DFT results

We ran vdW-DF on Zn2AsBr (R3m, No. 160) and found that its unit cell volume (hexagonal axes) is 343.8 Å³ and its number of formula units Z is 3.